First-principles data

r²SCAN+rVV10 predicts that ordered chalcopyrite P$_2$SnZn has a density of 4.57 g/cm3, a formation energy with respect to competing phases of -32 meV/atom and an E$_{coh}$ per atom of 3.33 eV per atom. When P2SnZn (I-42d) is measured, the density is 4.52 g/cm³ (chalcopyrite, 298 K, X-ray). r²SCAN with HSE06 band edges gives a lithium substitutional on strontium in K$_2$O$_{12}$P$_4$Sr [I-4] (remark: further charges may be stable) an unpaired-electron count n$_{unp}$ at a net charge of 0 of 1 and an unpaired-electron count n$_{unp}$ at a net charge of -1 of 0.00. PET-OMAD-S (machine-learned potential) predicts that HfRuAl2 [F-43m] (remark: without LO-TO splitting) has a highest-frequency Γ mode without LO–TO splitting of 317 cm^-1. GGA-PBEsol gives perovskite FeO$_3$Sr ((110) plane strained biaxially by +3%) a lowest ω$_{opt}$(Γ) (< 0 if imaginary) of 126.2 cm^-1.